Computed values

compound & symmetry & system & theory & remark & result & expt. \\
\hline
NaCaHoH₆ & P6̄, no. 174 & - & r²SCAN & 4f levels left out & computed minimum direct band gap 4.13 eV & - \\
KNaAg₂Te₂ & P3̄m1, no. 164 & - & MACE-MPA-0 (machine-learned potential) & - & enthalpy of formation -0.63 eV atom⁻¹ & - \\
W3TiN4 & P3m1 & - & HSE06 & doubtful: it includes the strain energy of another functional's geometry & enthalpy of formation -0.33 eV atom⁻¹ & - \\
MgB₂C₂ & Cmce, no. 64 & (112) surface, a half layer of B₄C₂ termination above C, from the bulk band edges & HSE06 & - & surface electron affinity (EA) 2.87 eV & - \\
LaCr2CmO6 & Pmc21 & - & r²SCAN+U & - & Cr spin moment magnitude (with SOC) 2.37 Bohr magnetons; magnitude of the Cm spin magnetic moment with spin-orbit coupling 6.23 Bohr magnetons & - \\
C14H15BrN2O2 & C2 & - & r²SCAN+rVV10 & - & CBM effective mass 17.00 mₑ & - \\
Sr₂NiRh₃Sn₄ & P4̄m2, no. 115 & - & r²SCAN & - & strontium 4d density of states at the Fermi energy per eV per strontium atom 0.46; nickel 3d density of states at the Fermi energy per eV per nickel atom 0.87; rhodium 4d density of states at the Fermi energy per eV per rhodium atom 0.74; tin 5s density of states at the Fermi energy per eV per tin atom 0.063; tin 5p density of states at the Fermi energy per eV per tin atom 0.50 & - \\
NbNiRuGa & I4̄m2, no. 119 & - & r²SCAN & - & niobium 4d density of states at the Fermi energy per eV per niobium atom 0.27; nickel 3d density of states at the Fermi energy per eV per nickel atom 0.25; ruthenium 4d density of states at the Fermi energy per eV per ruthenium atom 0.10; gallium 4s density of states at the Fermi energy per eV per gallium atom 0.002; gallium 4p density of states at the Fermi energy per eV per gallium atom 0.088 & - \\
MnFe₃N₄ & I4̄2m, no. 121 & Co-for-Mn substitution (Co_Mn), on 1 of 4 sublattice sites & r²SCAN+rVV10 & - & ΔE_sub 0.54 eV & - \\
Li2GeMoN4 & I-4 & +2% biaxial strain in the (001) plane & r²SCAN & - & strain energy 2.982 meV per atom; mean in-plane normal stress in the tension-positive convention 1.971 GPa & - \\
MoBr₃ & Pmmn, no. 59 & - & HSE06 & - & enthalpy of formation -0.84 eV atom⁻¹ & MoBr3 (phase not stated): formation enthalpy -284 kJ/mol, or -0.736 eV/atom (298 K) \\
MnCoRuGa & F4̄3m, no. 216 & - & r²SCAN & - & highest spin moment in any atom-centred sphere 3.29 Bohr magnetons & - \\
La₃GdO & Pm3̄m, no. 221 & - & r²SCAN+rVV10 & - & B0 50 GPa & - \\
trigonal Ti₆O (101̄0)/hexagonal MoTe₂ (0001) stack & - & - & r²SCAN+rVV10 & this method failed a lab check: work of separation & interfacial work of separation 1.43 J m⁻² & - \\
amorphous Ta₁₈.₇Al₅.₈Nb₃.₇Si₂.₄O₆₉.₄ & - & - & r²SCAN+rVV10 & a learned potential made the glass; this method failed its lab check; its conductivities tend to be low & diffuson thermal conductivity (Allen-Feldman) at 300 K 0.663 W/(m K); thermal diffusivity α at 300 K 0.310 mm²/s & - \\
Ni₆Cu₅Sb & P2/m, no. 10 & - & r²SCAN & - & ⟨V_Bader⟩(Ni) 11.3 Å³; ⟨V_Bader⟩(Cu) 11.0 Å³; ⟨V_Bader⟩(Sb) 15.8 Å³ & - \\